{"compound": "La₂Co₂ZnCd", "space_group": "No. 164", "method": "MACE-MPA-0 (machine-learned potential)", "cell volume V [Å³]": 266.4, "number of formula units Z": 2, "volume per atom [Å³]": 22.20}